DFT results

Within r2SCAN, anti-ThCr2Si2-type BiLa2O2 is found to have a reflectivity difference ΔR between polarisations at λ = 633 nm of 24 points, an average interband ε2 from 800 to 2500 nm of 0.3, a ⟨σ_abs⟩/V over the 700–1350 nm band for a small sphere in H₂O of 28.1 μm² per μm³ and a ⟨σ_abs⟩/V over the 400–700 nm band for a small sphere in H₂O of 6.2 μm² per μm³.
FNNb in P4/mmm was studied in r2SCAN, where its reflectivity difference ΔR between polarisations at λ = 633 nm equals 83 points, its average interband ε2 from 800 to 2500 nm equals 4.0, its ⟨σ_abs⟩/V over the 700–1350 nm band for a small sphere in H₂O equals 13.5 μm² per μm³ and its ⟨σ_abs⟩/V over the 400–700 nm band for a small sphere in H₂O equals 30.2 μm² per μm³.